r²SCAN+rVV10 predicts that BaBSe3 (space group C2/m) has a mean Bader basin volume (Ba) of 27.1 Å³, a mean Bader basin volume (B) of 8.6 Å³ and a mean Bader basin volume (Se) of 35.1 Å³.

r²SCAN predicts that Ti₂Co₄Ga₃ (space group P3̄m1) has a mean Bader basin volume (Ti) of 9.7 Å³, a mean Bader basin volume (Co) of 13.6 Å³ and a mean Bader basin volume (Ga) of 13.9 Å³.

r²SCAN gives Ti₄Pd₂N (space group Fd3̄m) a mean Bader basin volume (Ti) of 10.5 Å³, a mean Bader basin volume (Pd) of 22.4 Å³ and a mean Bader basin volume (N) of 12.1 Å³.

r²SCAN gives La3N2Se (space group P-3m1) a mean Bader basin volume (La) of 21.3 Å³, a mean Bader basin volume (N) of 17.5 Å³ and a mean Bader basin volume (Se) of 30.2 Å³.

r²SCAN predicts that Sc₅Fe₂Cu (space group I4/mcm) has a mean Bader basin volume (Sc) of 13.8 Å³, a mean Bader basin volume (Fe) of 26.4 Å³ and a mean Bader basin volume (Cu) of 33.7 Å³.

r²SCAN+rVV10 gives MnSnSe3 (space group P21/m) a mean Bader basin volume (Mn) of 11.9 Å³, a mean Bader basin volume (Sn) of 18.5 Å³ and a mean Bader basin volume (Se) of 29.5 Å³.

r²SCAN+rVV10 predicts that C₉H₁₄CdN₃NaO₁₀ (space group P1̄) has a mean Bader basin volume (Na) of 8.9 Å³, a mean Bader basin volume (Cd) of 16.4 Å³, a mean Bader basin volume (C) of 5.9 Å³, a mean Bader basin volume (O) of 17.2 Å³, a mean Bader basin volume (N) of 11.1 Å³ and a mean Bader basin volume (H) of 4.1 Å³.

r²SCAN+U predicts that SrMo₃O₆(PO₄)₂ (space group P2₁/m) has a mean Bader basin volume (Sr) of 17.2 Å³, a mean Bader basin volume (Mo) of 10.0 Å³, a mean Bader basin volume (P) of 2.7 Å³ and a mean Bader basin volume (O) of 15.2 Å³.

r²SCAN gives Ba4AgTi3O12 (space group Im-3m) a mean Bader basin volume (Ag) of 11.5 Å³, a mean Bader basin volume (Ba) of 20.6 Å³, a mean Bader basin volume (Ti) of 7.0 Å³ and a mean Bader basin volume (O) of 12.2 Å³.

r²SCAN predicts that Nd₂ReC₂ (space group Pnma) has a mean Bader basin volume (Nd) of 19.7 Å³, a mean Bader basin volume (Re) of 22.1 Å³ and a mean Bader basin volume (C) of 15.1 Å³.

r²SCAN gives Ag₂MoI₄O₁₄ (space group C2/c) a mean Bader basin volume (Ag) of 19.0 Å³, a mean Bader basin volume (Mo) of 9.1 Å³, a mean Bader basin volume (I) of 15.8 Å³ and a mean Bader basin volume (O) of 14.3 Å³.

r²SCAN+U predicts that Sr2Cu2FeAlO7 (space group Ima2) has a mean Bader basin volume (Sr) of 16.3 Å³, a mean Bader basin volume (Cu) of 9.6 Å³, a mean Bader basin volume (Fe) of 10.5 Å³, a mean Bader basin volume (Al) of 3.6 Å³ and a mean Bader basin volume (O) of 13.6 Å³.